r2SCAN predicts that CdRuY4 (F-43m, no. 216) has a number of electrons per f.u. not assigned to any atom of 0.08. r2SCAN gives Al2Ir2CoMnZr2 (P-4m2, no. 115) a maximum ρλ over the transport axes of 35.1 ×10⁻¹⁶ Ω m² and a spin polarisation of the current of 77 %. r2SCAN+rVV10 predicts that TeSe2 (C2/m) has a mean Bader atomic volume of tellurium of 37.1 Å^3 and a mean Bader atomic volume of selenium of 29.6 Å^3. r2SCAN predicts that Bi2Pd4Ca (P4_2/mnm, no. 136) has an energy width ΔE of the hyperbolic window of 0.00 eV and a mean interband ε″ (800–2500 nm) of 46.